With r2SCAN, we obtain for C14 NbCo2 (P63/mmc) a total spin moment of 3.8 μB per formula unit.
Calculations on K3Nb3O6(BO3)2 (P31m) with HSE06 yield a net moment per formula unit of 0.00 μB.
With r2SCAN, we obtain for Na2CdS2 (C2/m) a total magnetic moment of 0.00 μB per formula unit.
Calculations on BTe (P-3m1) with HSE06+D3 yield a total spin moment per formula unit of 0.00 μB.
Calculations on TiP2O7 (P21/c) with r2SCAN yield a total spin moment of 0.00 μB per formula unit.
Calculations on Pt2H (platinum hydride) (P-4m2) with r²SCAN+rVV10 yield a magnetic moment per formula unit of 0.00 μB.
With r2SCAN, we obtain for RuH (ruthenium hydride) (Fm-3m) a magnetic moment per formula unit of 0.00 μB.
Calculations on GdNbO4 (gadolinium niobium oxide) (I41/amd) with PBEsol (remark: other calculations of this phase find no net moment) yield a total magnetic moment of 7.00 μB/formula unit.
Calculations on CeCr2Si2C (P4/mmm) with r2SCAN yield a total magnetic moment per formula unit of 3.7 μB.
With HSE06, we obtain for the Co-Mn compound Co2Mn (I4/mcm) (remark: another spin order may be lower) a magnetic moment of 3.48 μB/formula unit.
Calculations on the V-Rh-Pd compound V2RhPd6 (C2/m) with r2SCAN yield a total spin moment of 0.00 μB/formula unit.
Calculations on the V-Fe compound VFe (Pm-3m) with LDA yield a magnetic moment of 0.65 μB/formula unit.
Calculations on NaHg2TaF8 (P2/m) with HSE06 yield a magnetic moment per formula unit of 0.00 μB.
With r²SCAN+U, we obtain for Rb2NaMnF6 (rubidium sodium manganese fluoride) (I4/mmm) (remark: the magnetic order is undecided) a net magnetic moment per formula unit of 4.0 μB.
Calculations on MnN (manganese nitride) (I4/mmm) with r2SCAN yield a net moment of 0.00 μB per formula unit.
Calculations on SnAs3 (tin arsenide) (R-3m) with r2SCAN yield a net moment of 0.00 μB/formula unit.
Calculations on NbV4Ga (Cmmm) with r2SCAN yield a net moment of 0.00 μB per formula unit.
With HSE06, we obtain for L12 Fe3Ge a net moment of 8.53 μB/formula unit.
Calculations on ScCuF6 (scandium copper fluoride) (R-3m) with PBEsol+SOC (remark: another spin order may be lower) yield a net magnetic moment per formula unit of 2.00 μB.
With r²SCAN+rVV10, we obtain for PaO2F (R-3m) a magnetic moment per formula unit of 0.00 μB.
With r2SCAN, we obtain for Zn2Mo3O8 (zinc molybdenum oxide) (R3m) a magnetic moment of 0.00 μB per formula unit.
With r2SCAN, we obtain for Al2CrTeO8 (Cmmm) (remark: another spin order may be lower) a net magnetic moment per formula unit of 2.00 μB.
With r2SCAN, we obtain for TlSbTe2 (R-3m) a magnetic moment of 0.00 μB per formula unit.
With r²SCAN+rVV10, we obtain for YHfSnN3 (yttrium hafnium tin nitride) (P3m1) a magnetic moment per formula unit of 0.00 μB.
With r2SCAN, we obtain for Fe3MnB2 (iron manganese boride) (Fmm2) a net moment per formula unit of 9.66 μB.
Calculations on Zr2S (Pnnm) with r2SCAN yield a net magnetic moment of 0.00 μB per formula unit.
With TASK, we obtain for MnV2O4 (Fd-3m) (remark: not the ground state) a net magnetic moment of 9.00 μB/formula unit.
Calculations on Te2Se (P-3m1) with rev-vdW-DF2 yield a total magnetic moment of 0.00 μB/formula unit.
Calculations on AuAlGeSe4 (I-4) with r²SCAN+rVV10 yield a magnetic moment of 0.00 μB/formula unit.
Calculations on NiMoO4·H2O (C2/c) with r²SCAN+U yield a net moment per formula unit of 0.00 μB.
Calculations on the Ta-Cr-Co compound Ta2CrCo (Fm-3m) with HSE06 (remark: another spin order may be lower) yield a total spin moment per formula unit of 1.26 μB.
Calculations on CaCu3V4O12 (Im-3) with r2SCAN yield a net magnetic moment of 1.0 μB per formula unit.